Calculated properties

According to r2SCAN+SOC, MgCrSe2 (space group P4/mmm) has a magnetocrystalline anisotropy K of 0.16 MJ/m³ and a MAE of 0.079 meV per magnetic atom.

According to r²SCAN, CsRbV2O6 (space group C2/c) has an electron effective mass along the c axis of 1.8 m0, an electron effective mass me* along the b direction of 5.8 m0 and an effective electron mass in the a direction of 9.5 m0.

At the r²SCAN level, V2Mn (space group I4/mmm) (remark: The state that began with all its spins parallel has lost its moments, and lies 1.8 meV per spin above this order in r2SCAN, which is far less than parallel spins do in the model. So its spins don't follow the model, and none of these values can be relied on) shows a magnetic transition temperature (MFA) of 934 K and an asymptotic Curie temperature of -3350 K.

According to r²SCAN, the (100) NaTlCu12Al16Th2O48 surface (space group F23) has a surface energy of 1.8 J/m².

According to r2SCAN, from the Fermi surface, MoRe7Al4 (space group P4mm) has an average plasma frequency of 3.48 eV.

According to HSE06+SOC, holes in Bi2O2Se (space group C2/c) has a largest ratio of power factor to scattering time at 300 K of 26 ×10¹⁰ W/(m K² s), a largest ratio of power factor to scattering time at 600 K of 50 ×10¹⁰ W/(m K² s) and a largest ratio of power factor to scattering time at 900 K of 62 ×10¹⁰ W/(m K² s).

At the r²SCAN level, Hf2V3Si4 (space group P2_1/c) shows an average partial charge on hafnium by Bader partitioning of 1.45 e, an average partial charge on vanadium by Bader partitioning of 0.82 e and an average partial charge on silicon by Bader partitioning of -1.34 e.

At the r²SCAN level, BaCaMg4As4 (space group Cmme) shows a calculated energy band gap of 0.9 eV.